Simulation summary

According to HSE06, monoclinic Hf2ZrSe6 [No. 12] has a calculated VBM–CBM gap of 0.95 eV.
According to HSE06, tetragonal Al3P2As [No. 115] (at 1 GPa) has a calculated VBM–CBM gap of 2.10 eV.
At the DD-RSH-CAM level, cubic LuNbO4 [No. 216] shows a calculated VBM–CBM gap of 9.02 eV.
At the HSEsol level, orthorhombic KLaTi2O6 [No. 38] shows a calculated VBM–CBM gap of 3.27 eV.